Computed values

Crystal  Symmetry  Method  Highest polar longitudinal frequency [cm-1]
triclinic CuC3NH4I  P-1  r2SCAN and r2SCAN+rVV10  3161
CaSc2MoO6  P1  r2SCAN+U and HSE06  736
monoclinic Cu3O5B  P21/c  PBEsol+U  1305
monoclinic Al10Si2O19  Pm  r²SCAN  1260
cubic scandium nickel arsenide (ScNiAs)  F-43m  r²SCAN  290
monoclinic LaKSiSe4  P21  r2SCAN and r2SCAN+rVV10  473
rhombohedral magnesium iron ruthenium oxide (Mg2FeRuO6)  R3  r2SCAN+U and HSE06  755
LiB13C2  Imma  r²SCAN  1720